{"formula": "ReSn4", "sg": "I4/mmm", "xc": "r2SCAN", "E_f [eV atom⁻¹]": 0.26}
{"formula": "Fe2Ni", "sg": "Cmcm", "xc": "PBEsol", "E_f [eV atom⁻¹]": 0.02}
{"formula": "Y8IrCu2", "sg": "C2/m", "xc": "r2SCAN", "E_f [eV atom⁻¹]": -0.27}
{"formula": "BaCaAsH", "sg": "P63mc", "xc": "r2SCAN+rVV10", "E_f [eV atom⁻¹]": -1.10}
{"formula": "CsOH", "sg": "Cmc21", "xc": "r2SCAN0", "E_f [eV atom⁻¹]": -1.40, "observed": "CsOH (Cmcm): formation enthalpy = -97.2 kcal/mol, or -1.41 eV/atom (298 K)"}
{"formula": "K2AgSbCl8", "sg": "P-1", "xc": "r2SCAN+rVV10", "E_f [eV atom⁻¹]": -1.35}
{"formula": "Ti3As2", "sg": "Pnma", "xc": "r2SCAN", "E_f [eV atom⁻¹]": -1.02}
{"formula": "Ta3SBr7", "sg": "Cm", "xc": "r2SCAN+rVV10", "E_f [eV atom⁻¹]": -1.09}
{"formula": "RhNiAl2", "sg": "P4/mmm", "xc": "RPA@r2SCAN", "remark": "doubtful: it includes the strain energy of another functional's geometry", "E_f [eV atom⁻¹]": -0.84}
{"formula": "YMn4C3", "sg": "Pm", "xc": "r2SCAN", "E_f [eV atom⁻¹]": -0.10}
{"formula": "HgPuV2O8", "sg": "C2/m", "xc": "r2SCAN", "E_f [eV atom⁻¹]": -2.41}
{"formula": "Y3NbO7", "sg": "C2221", "xc": "r2SCAN", "E_f [eV atom⁻¹]": -3.64}